Simulation summary

crystal  symmetry  method  remark  magnetic moment [μB per formula unit]
CaAlSiBO<sub>6</sub>  C2  r2SCAN  -  0.00
niobium(IV) selenide (NbSe<sub>2</sub>)  P-3m1  r2SCAN+D4  -  0.89
RhAsTe  P213  r2SCAN  -  0.00
FeTlO2  Ima2  r2SCAN+U  -  0.00
Fe2RhCo  P4/mmm  r2SCAN  -  9.27
Mn<sub>2</sub>Co<sub>3</sub>Si  P6<sub>3</sub>/mmc  r2SCAN  -  12.45
MgFe<sub>2</sub>P<sub>2</sub>  I4/mmm  r2SCAN  -  0.00
LaCrF<sub>6</sub>  Fm-3m  HSE06  other calculations of this phase find no net moment  3.00
La4CoNi3O10  P-1  PBEsol  another spin order may be lower  3.85
CrMnTe<sub>2</sub>  R3m  PBEsol  another spin order may be lower  9.0
LaNi<sub>2</sub>  Cmmm  r2SCAN  the magnetic order is undecided  0.00
TiCrFeAl  F-43m  r2SCAN  -  3.0
PbPtSe<sub>3</sub>  Cmcm  r2SCAN+rVV10  -  0.00
HgZn<sub>2</sub>O<sub>3</sub>  P-62m  r2SCAN+rVV10  -  0.00
KSn2MoF8  P-1  r2SCAN+U  -  3.0
Sr<sub>2</sub>Pt<sub>2</sub>Al  Fdd2  r2SCAN  -  0.00
Pt<sub>3</sub>Sn<sub>2</sub>  P6<sub>3</sub>/mmc  r2SCAN  -  0.00
Sc<sub>2</sub>SeSCl<sub>2</sub>  P2/c  r2SCAN+D4  -  0.00
Nb<sub>2</sub>CrPt<sub>9</sub>  P6<sub>3</sub>/mmc  PBE  another spin order may be lower  3.90
Sr24TaV15O64  R3m  r2SCAN  -  0.00
rock-salt BaO  Fm-3m  PBE0  -  0.00
Rb<sub>2</sub>Nb<sub>34</sub>Sb<sub>9</sub>Te<sub>4</sub>I<sub>2</sub>  Imm2  r2SCAN+rVV10  -  0.00
Tb3GaTe2  C2/m  r2SCAN+rVV10  4f moments left out  0.00
HoPtSi  Pnma  HSE06  other calculations of this phase find no net moment  4.11